Calculated properties

According to r²SCAN+rVV10, KSr<sub>4</sub>GaAs<sub>2</sub>Te<sub>3</sub> (space group P4<sub>2</sub>/m, no. 84) has a total magnetic moment of 0.00 μB/formula unit.
At the r²SCAN level, the lanthanum gallium hafnium oxide La<sub>7</sub>Ga<sub>16</sub>HfO<sub>36</sub> (space group P1, no. 1) (remark: the magnetic order is undecided) shows a M<sub>tot</sub> per f.u. of 1.00 Bohr magnetons.
According to PBEsol+SOC, the yttrium cobalt antimonide Y<sub>2</sub>Co<sub>5</sub>Sb<sub>2</sub> (space group P4/mmm, no. 123) (remark: another spin order may be lower) has a total magnetization of 4.15 μB per formula unit.
At the HSEsol level, the cesium calcium tin bromide Cs<sub>2</sub>CaSnBr<sub>6</sub> (space group P2<sub>1</sub>/c, no. 14) shows a total spin moment of 0.00 μB/formula unit.
At the PBEsol level, orthorhombic Zr2FeLiO6 (space group Amm2) (remark: not the ground state) shows a magnetic moment of 5.0 μB/formula unit.
According to OFR2, C15 LuRh<sub>2</sub> has a total spin moment of 0.00 μB per formula unit.
According to LDA, the iron tungsten chloride FeWCl<sub>7</sub> (space group P1, no. 1) (remark: another spin order may be lower) has a net moment of 3.00 μB/formula unit.
According to r²SCAN, Zn<sub>2</sub>(SO<sub>4</sub>)S (space group I-42d, no. 122) has a magnetic moment per formula unit of 0.00 μB.
At the r²SCAN level, orthorhombic NbSr2HO3 (space group Immm) shows a magnetic moment of 0.00 μB per formula unit.
According to r²SCAN+rVV10, Cs2Sr3I8 (space group C2/m) has a magnetic moment of 0.00 μB per formula unit.
At the r²SCAN level, ScMnCo2Si2 (space group P21/m) shows a total magnetic moment of 0.00 μB/formula unit.
According to HSE06, the lithium gallium nitride Li<sub>3</sub>Ga<sub>5</sub>N<sub>6</sub> (space group R3m, no. 160) has a total magnetization of 0.00 μB per formula unit.